DFT results

We ran PET-OMat-S (machine-learned potential) on tetragonal FeMoV₆ (No. 123) (remark: without LO-TO splitting) and found that its ω_max(Γ) is 301 1/cm.
We ran r²SCAN on the (010) surface of AlSiCN (Pmc21) and found that its surface ionization energy is 5.69 eV.
When cubic AlTaMn₂ (No. 225) is calculated with r²SCAN, the g(EF) is 0.55 per eV per atom.
We ran r2SCAN+rVV10 on monoclinic SnHgCu₂TeSe₃ (No. 8) (at 300 K) and found that its frequency below which phonons contribute 50% of κL is 21 1/cm and its frequency below which phonons contribute 90% of κL is 82 1/cm.
When trigonal KRb₂Br₃ (No. 164) is calculated with PBEsol (remark: without LO-TO splitting), the ω_max(Γ) is 134 1/cm.
When hexagonal InNiSm (No. 189) is calculated with r²SCAN, the g(EF) is 0.94 per eV per atom.
We ran r2SCAN+rVV10 shifted to the HSE06 gap on wurtzite-stannite SnHgAg₂S₄ and found that its refractive index at 589 nm for light polarized along a is 2.63, its refractive index nb at 589 nm is 2.80 and its refractive index along the c axis at 589 nm is 2.79.
Measurements on SiO2 (amorphous, fused silica) find a band gap of 8.9 eV. We ran HSE06 on cubic SiO₂ (No. 217) and found that its calculated band gap is 7.49 eV.
When monoclinic Zn₂Mg₃Ba₂ (No. 12) is calculated with r²SCAN, the cohesive energy is 1.86 eV/atom and the density is 3.82 g/cm³.
When rhombohedral ScSbS₃ (No. 161) is calculated with PET-OMat-S (machine-learned potential), the ΔHf is -1.04 eV/atom.
We ran r2SCAN+U on SrCa7Mn7TiO22 (Cm) and found that its 3d-projected electron count per Mn site in the occupied bands is 4.9, its occupied Mn 3d band centre relative to EF is -4.58 eV, its 3d-projected electron count per Ti site in the occupied bands is 2.1, its occupied Ti 3d band centre relative to EF is -4.75 eV, its 2p-projected electron count per O site in the occupied bands is 5.1 and its occupied O 2p band centre relative to EF is -3.57 eV.
When LaCrOS2 (Pnma) (at 600 K) is calculated with r²SCAN, the lattice heat conductivity is 3.5 W m⁻¹ K⁻¹, the κ_lat without phonon-isotope scattering is 3.5 W m⁻¹ K⁻¹, the κ_lat (grain size 100 nm) is 2.7 W m⁻¹ K⁻¹, the phonon thermal diffusivity Dph is 1.5 mm²/s, the CV/V is 2.26 MJ/(m³ K) and the heat-capacity-weighted relative anharmonic linewidth (% of phonon frequency) is 2.2.